{"formula": "LiGeVTe3", "sg": "P21/m", "xc": "r2SCAN+rVV10", "formation enthalpy [eV/atom]": -0.5}
{"formula": "W-Ru compound WRu", "sg": "Pmma", "xc": "vdW-DF2", "formation enthalpy [eV/atom]": 0.1}
{"formula": "Th7Te12", "sg": "P-6", "xc": "r2SCAN+rVV10", "formation enthalpy [eV/atom]": -1.5}
{"formula": "β-GaS", "sg": "P63/mmc", "xc": "r2SCAN+rVV10", "formation enthalpy [eV/atom]": -0.8, "measured": "formation enthalpy = -209.3 kJ/mol (298 K)"}
{"formula": "La2Co2PbGe3Si2", "sg": "Iba2", "xc": "hybrid DFT (HSE06)", "remark": "doubtful: it includes the strain energy of another functional's geometry", "formation enthalpy [eV/atom]": -0.4}
{"formula": "galena (PbS)", "sg": "Fm-3m", "xc": "revTPSS", "formation enthalpy [eV/atom]": -0.5, "measured": "formation enthalpy = -100 kJ/mol (298 K)"}
{"formula": "Zr5SeO7", "sg": "R3m", "xc": "DFT (PBEsol)", "formation enthalpy [eV/atom]": -2.8}
{"formula": "MnFe5Al6", "sg": "C2/m", "xc": "DFT (r2SCAN)", "formation enthalpy [eV/atom]": -0.2}
{"formula": "copper mercury indium sulfide CuHg2InS4", "sg": "Cm", "xc": "PET-MAD-S 1.6 (machine-learned potential)", "formation enthalpy [eV/atom]": -0.4}
{"formula": "rubidium potassium thorium fluoride Rb2KThF8", "sg": "I-4m2", "xc": "DFT (r2SCAN)", "formation enthalpy [eV/atom]": -3.3}
{"formula": "ZnGe0.25Sn0.75As2", "sg": "I-42d", "case": "random alloy", "xc": "r2SCAN+rVV10", "formation enthalpy [eV/atom]": -0.2}
{"formula": "yttrium carbide Y15C19", "sg": "P4/mnc", "xc": "DFT (r2SCAN)", "formation enthalpy [eV/atom]": -0.5}
{"formula": "Hf4PTe5", "sg": "C2/m", "xc": "r2SCAN+rVV10", "formation enthalpy [eV/atom]": -1.0}
{"formula": "Y2O2ClBr", "sg": "P4mm", "xc": "DFT (PBEsol)", "formation enthalpy [eV/atom]": -3.1}
{"formula": "Sr-Cu-Al compound SrCu5Al7", "sg": "Imm2", "xc": "DFT (r2SCAN)", "formation enthalpy [eV/atom]": -0.3}
{"formula": "Ca-Rh-Au compound Ca3Rh2Au", "sg": "P4/mmm", "xc": "DFT (r2SCAN)", "formation enthalpy [eV/atom]": -0.5}
{"formula": "Sc-Hf-Ir-Ga compound ScHfIrGa", "sg": "P4mm", "xc": "DFT (r2SCAN)", "formation enthalpy [eV/atom]": -0.8}
{"formula": "Ta-Tc compound Ta5Tc3", "sg": "P4/mmm", "xc": "DFT (r2SCAN)", "formation enthalpy [eV/atom]": -0.5}
{"formula": "La-Au-Zn-Al compound LaAuZn2Al", "sg": "Imm2", "xc": "DFT (r2SCAN)", "formation enthalpy [eV/atom]": -0.6}
{"formula": "strontium iron titanium oxide Sr3Fe2TiO9", "sg": "P4/mmm", "xc": "r2SCAN+U", "formation enthalpy [eV/atom]": -2.6}
{"formula": "La-Mg-Ga compound LaMg2Ga6", "sg": "Immm", "xc": "DFT (r2SCAN)", "formation enthalpy [eV/atom]": -0.3}
{"formula": "C9H14O5", "sg": "P21", "xc": "r2SCAN+rVV10", "formation enthalpy [eV/atom]": -0.4}
{"formula": "yttrium gallium germanide YGaGe", "sg": "P3m1", "xc": "DFT (r2SCAN)", "formation enthalpy [eV/atom]": -0.7}
{"formula": "K3LuGe2O7", "sg": "P63/mmc", "xc": "DFT (r2SCAN)", "formation enthalpy [eV/atom]": -2.3}